Computed values

At the r2SCAN+SOC level, p-type conduction in YTa3O9 (No. 11) shows a Seebeck coefficient S at T = 300 K and doping concentration 1e+18 cm⁻³ of 744 μV K⁻¹, a Seebeck coefficient S at T = 300 K and doping concentration 1e+19 cm⁻³ of 545 μV K⁻¹, a Seebeck coefficient S at T = 300 K and doping concentration 1e+20 cm⁻³ of 348 μV K⁻¹ and a Seebeck coefficient S at T = 300 K and doping concentration 1e+21 cm⁻³ of 159 μV K⁻¹. At the HSE06+SOC level, electrons in Ba2CaWN4 (Fddd) shows a Seebeck coefficient S at T = 300 K and doping concentration 1e+18 cm⁻³ of -567 μV K⁻¹, a Seebeck coefficient S at T = 300 K and doping concentration 1e+19 cm⁻³ of -372 μV K⁻¹, a Seebeck coefficient S at T = 300 K and doping concentration 1e+20 cm⁻³ of -192 μV K⁻¹ and a Seebeck coefficient S at T = 300 K and doping concentration 1e+21 cm⁻³ of -67 μV K⁻¹. At the r2SCAN+SOC level, electrons in Sr3Ga3Ge2TaO14 (P321) shows a Seebeck coefficient S at T = 300 K and doping concentration 1e+18 cm⁻³ of -397 μV K⁻¹, a Seebeck coefficient S at T = 300 K and doping concentration 1e+19 cm⁻³ of -207 μV K⁻¹ and a Seebeck coefficient S at T = 300 K and doping concentration 1e+20 cm⁻³ of -66 μV K⁻¹. According to HSE06+SOC, p-type conduction in Sc3OsC4 (No. 12) has a Seebeck coefficient S at T = 300 K and doping concentration 1e+18 cm⁻³ of 12 μV K⁻¹, a Seebeck coefficient S at T = 300 K and doping concentration 1e+19 cm⁻³ of 12 μV K⁻¹, a Seebeck coefficient S at T = 300 K and doping concentration 1e+20 cm⁻³ of 12 μV K⁻¹ and a Seebeck coefficient S at T = 300 K and doping concentration 1e+21 cm⁻³ of 16 μV K⁻¹. At the r2SCAN+SOC level, conduction electrons in SrYScTe4 (No. 10) (remark: The undoped crystal's own electrons and holes change the coefficient by 10 μV/K or more up to 10¹⁸ per cm³ at 600 K and up to 10¹⁹ at 900 K, and the second set's often at heavier doping and lower temperature too. Those values hang on the gap, and on giving electrons and holes the same relaxation time. r2SCAN usually makes a gap too narrow. HSE06 gives these bands a gap of 0.73 eV) shows a Seebeck coefficient S at T = 300 K and doping concentration 1e+18 cm⁻³ of -458 μV K⁻¹, a Seebeck coefficient S at T = 300 K and doping concentration 1e+19 cm⁻³ of -266 μV K⁻¹, a Seebeck coefficient S at T = 300 K and doping concentration 1e+20 cm⁻³ of -111 μV K⁻¹ and a Seebeck coefficient S at T = 300 K and doping concentration 1e+21 cm⁻³ of -40 μV K⁻¹. At the HSE06+SOC level, holes in CdC2O4 (P21/c) shows a Seebeck coefficient S at T = 300 K and doping concentration 1e+18 cm⁻³ of 722 μV K⁻¹, a Seebeck coefficient S at T = 300 K and doping concentration 1e+19 cm⁻³ of 524 μV K⁻¹, a Seebeck coefficient S at T = 300 K and doping concentration 1e+20 cm⁻³ of 326 μV K⁻¹ and a Seebeck coefficient S at T = 300 K and doping concentration 1e+21 cm⁻³ of 136 μV K⁻¹. According to r2SCAN+SOC, holes in CuInSe2 (P-4m2) (remark: The undoped crystal's own electrons and holes change the coefficient by 10 μV/K or more up to 10¹⁹ per cm³ at 300 K, up to 10²⁰ at 600 K and up to 10²⁰ at 900 K, and the second set's often at heavier doping and lower temperature too. Those values, of which some even have their sign reversed, hang on the gap, and on giving electrons and holes the same relaxation time. r2SCAN usually makes a gap too narrow) has a Seebeck coefficient S at T = 300 K and doping concentration 1e+18 cm⁻³ of -41 μV K⁻¹, a Seebeck coefficient S at T = 300 K and doping concentration 1e+19 cm⁻³ of 191 μV K⁻¹, a Seebeck coefficient S at T = 300 K and doping concentration 1e+20 cm⁻³ of 169 μV K⁻¹ and a Seebeck coefficient S at T = 300 K and doping concentration 1e+21 cm⁻³ of 63 μV K⁻¹. At the r2SCAN+SOC level, conduction electrons in sodium hexahydroaluminate (No. 14) shows a Seebeck coefficient S at T = 300 K and doping concentration 1e+18 cm⁻³ of -388 μV K⁻¹, a Seebeck coefficient S at T = 300 K and doping concentration 1e+19 cm⁻³ of -199 μV K⁻¹ and a Seebeck coefficient S at T = 300 K and doping concentration 1e+20 cm⁻³ of -62 μV K⁻¹. At the r2SCAN+SOC level, p-type conduction in Cs2Li14Pb3O14 (No. 71) shows a Seebeck coefficient S at T = 300 K and doping concentration 1e+18 cm⁻³ of 708 μV K⁻¹, a Seebeck coefficient S at T = 300 K and doping concentration 1e+19 cm⁻³ of 510 μV K⁻¹, a Seebeck coefficient S at T = 300 K and doping concentration 1e+20 cm⁻³ of 313 μV K⁻¹ and a Seebeck coefficient S at T = 300 K and doping concentration 1e+21 cm⁻³ of 132 μV K⁻¹. According to HSE06+SOC, conduction electrons in Na3P3O6N3H3·H2O (No. 5) has a Seebeck coefficient S at T = 300 K and doping concentration 1e+18 cm⁻³ of -410 μV K⁻¹, a Seebeck coefficient S at T = 300 K and doping concentration 1e+19 cm⁻³ of -219 μV K⁻¹ and a Seebeck coefficient S at T = 300 K and doping concentration 1e+20 cm⁻³ of -71 μV K⁻¹. At the HSE06+SOC level, electrons in ZnSc2O4 (Fd-3m) shows a Seebeck coefficient S at T = 300 K and doping concentration 1e+18 cm⁻³ of -393 μV K⁻¹, a Seebeck coefficient S at T = 300 K and doping concentration 1e+19 cm⁻³ of -204 μV K⁻¹ and a Seebeck coefficient S at T = 300 K and doping concentration 1e+20 cm⁻³ of -64 μV K⁻¹. At the r2SCAN+SOC level, p-type conduction in phenacite-type trigermanium tetranitride shows a Seebeck coefficient S at T = 300 K and doping concentration 1e+18 cm⁻³ of 713 μV K⁻¹, a Seebeck coefficient S at T = 300 K and doping concentration 1e+19 cm⁻³ of 514 μV K⁻¹, a Seebeck coefficient S at T = 300 K and doping concentration 1e+20 cm⁻³ of 316 μV K⁻¹ and a Seebeck coefficient S at T = 300 K and doping concentration 1e+21 cm⁻³ of 122 μV K⁻¹. According to HSE06+SOC, holes in MgBeSe2 (Cm) has a Seebeck coefficient S at T = 300 K and doping concentration 1e+18 cm⁻³ of 484 μV K⁻¹, a Seebeck coefficient S at T = 300 K and doping concentration 1e+19 cm⁻³ of 292 μV K⁻¹, a Seebeck coefficient S at T = 300 K and doping concentration 1e+20 cm⁻³ of 133 μV K⁻¹ and a Seebeck coefficient S at T = 300 K and doping concentration 1e+21 cm⁻³ of 56 μV K⁻¹. At the r2SCAN+SOC level, p-type conduction in sulfur(VI) oxide (No. 14) shows a Seebeck coefficient S at T = 300 K and doping concentration 1e+18 cm⁻³ of 686 μV K⁻¹, a Seebeck coefficient S at T = 300 K and doping concentration 1e+19 cm⁻³ of 488 μV K⁻¹, a Seebeck coefficient S at T = 300 K and doping concentration 1e+20 cm⁻³ of 293 μV K⁻¹ and a Seebeck coefficient S at T = 300 K and doping concentration 1e+21 cm⁻³ of 120 μV K⁻¹. According to HSE06+SOC, conduction electrons in RbNaLi6Si2O8 (No. 12) has a Seebeck coefficient S at T = 300 K and doping concentration 1e+18 cm⁻³ of -411 μV K⁻¹, a Seebeck coefficient S at T = 300 K and doping concentration 1e+19 cm⁻³ of -220 μV K⁻¹ and a Seebeck coefficient S at T = 300 K and doping concentration 1e+20 cm⁻³ of -72 μV K⁻¹. At the r2SCAN+SOC level, holes in rock-salt PbSe (Fm-3m) (remark: The undoped crystal's own electrons and holes change the coefficient by 10 μV/K or more up to 10¹⁸ per cm³ at 300 K, up to 10¹⁹ at 600 K and up to 10²⁰ at 900 K, and the second set's often at heavier doping and lower temperature too. Those values hang on the gap, and on giving electrons and holes the same relaxation time. r2SCAN usually makes a gap too narrow. HSE06 gives these bands a gap of 0.14 eV) shows a Seebeck coefficient S at T = 300 K and doping concentration 1e+18 cm⁻³ of 167 μV K⁻¹, a Seebeck coefficient S at T = 300 K and doping concentration 1e+19 cm⁻³ of 114 μV K⁻¹, a Seebeck coefficient S at T = 300 K and doping concentration 1e+20 cm⁻³ of 61 μV K⁻¹ and a Seebeck coefficient S at T = 300 K and doping concentration 1e+21 cm⁻³ of 59 μV K⁻¹. According to r2SCAN+SOC, conduction electrons in B2 ScIr (No. 221) (remark: The undoped crystal's own electrons and holes change the coefficient by 10 μV/K or more up to 10²¹ per cm³ at 300 K, up to 10²¹ at 600 K and up to 10²¹ at 900 K, and the second set's often at heavier doping and lower temperature too. Those values, of which some even have their sign reversed, hang on the overlap, and on giving electrons and holes the same relaxation time. HSE06 gives these bands no gap) has a Seebeck coefficient S at T = 300 K and doping concentration 1e+18 cm⁻³ of 10 μV K⁻¹, a Seebeck coefficient S at T = 300 K and doping concentration 1e+19 cm⁻³ of 10 μV K⁻¹, a Seebeck coefficient S at T = 300 K and doping concentration 1e+20 cm⁻³ of 10 μV K⁻¹ and a Seebeck coefficient S at T = 300 K and doping concentration 1e+21 cm⁻³ of -12 μV K⁻¹. According to HSE06+SOC, conduction electrons in Sr6HfO8 (No. 225) has a Seebeck coefficient S at T = 300 K and doping concentration 1e+18 cm⁻³ of -401 μV K⁻¹, a Seebeck coefficient S at T = 300 K and doping concentration 1e+19 cm⁻³ of -210 μV K⁻¹, a Seebeck coefficient S at T = 300 K and doping concentration 1e+20 cm⁻³ of -68 μV K⁻¹ and a Seebeck coefficient S at T = 300 K and doping concentration 1e+21 cm⁻³ of -44 μV K⁻¹. According to HSE06+SOC, conduction electrons in calcium pyrotantalate (No. 12) has a Seebeck coefficient S at T = 300 K and doping concentration 1e+18 cm⁻³ of -754 μV K⁻¹, a Seebeck coefficient S at T = 300 K and doping concentration 1e+19 cm⁻³ of -556 μV K⁻¹, a Seebeck coefficient S at T = 300 K and doping concentration 1e+20 cm⁻³ of -358 μV K⁻¹ and a Seebeck coefficient S at T = 300 K and doping concentration 1e+21 cm⁻³ of -159 μV K⁻¹. According to r2SCAN+SOC, p-type conduction in In2O(AsO4) (No. 2) has a Seebeck coefficient S at T = 300 K and doping concentration 1e+18 cm⁻³ of 701 μV K⁻¹, a Seebeck coefficient S at T = 300 K and doping concentration 1e+19 cm⁻³ of 502 μV K⁻¹, a Seebeck coefficient S at T = 300 K and doping concentration 1e+20 cm⁻³ of 306 μV K⁻¹ and a Seebeck coefficient S at T = 300 K and doping concentration 1e+21 cm⁻³ of 126 μV K⁻¹. According to r2SCAN+SOC, p-type conduction in double perovskite Sr2YSbO6 (remark: The holes are so heavy that they may hop rather than move in bands, which the calculation assumes) has a Seebeck coefficient S at T = 300 K and doping concentration 1e+18 cm⁻³ of 804 μV K⁻¹, a Seebeck coefficient S at T = 300 K and doping concentration 1e+19 cm⁻³ of 606 μV K⁻¹, a Seebeck coefficient S at T = 300 K and doping concentration 1e+20 cm⁻³ of 408 μV K⁻¹ and a Seebeck coefficient S at T = 300 K and doping concentration 1e+21 cm⁻³ of 213 μV K⁻¹. According to HSE06+SOC, p-type conduction in beta-lithium metagallate has a Seebeck coefficient S at T = 300 K and doping concentration 1e+18 cm⁻³ of 596 μV K⁻¹, a Seebeck coefficient S at T = 300 K and doping concentration 1e+19 cm⁻³ of 399 μV K⁻¹, a Seebeck coefficient S at T = 300 K and doping concentration 1e+20 cm⁻³ of 216 μV K⁻¹ and a Seebeck coefficient S at T = 300 K and doping concentration 1e+21 cm⁻³ of 106 μV K⁻¹. At the r2SCAN+SOC level, conduction electrons in calcium metagermanate (No. 15) shows a Seebeck coefficient S at T = 300 K and doping concentration 1e+18 cm⁻³ of -389 μV K⁻¹, a Seebeck coefficient S at T = 300 K and doping concentration 1e+19 cm⁻³ of -200 μV K⁻¹ and a Seebeck coefficient S at T = 300 K and doping concentration 1e+20 cm⁻³ of -62 μV K⁻¹. According to HSE06+SOC, conduction electrons in InGaTe3 (No. 9) has a Seebeck coefficient S at T = 300 K and doping concentration 1e+18 cm⁻³ of -480 μV K⁻¹, a Seebeck coefficient S at T = 300 K and doping concentration 1e+19 cm⁻³ of -288 μV K⁻¹, a Seebeck coefficient S at T = 300 K and doping concentration 1e+20 cm⁻³ of -125 μV K⁻¹ and a Seebeck coefficient S at T = 300 K and doping concentration 1e+21 cm⁻³ of -42 μV K⁻¹.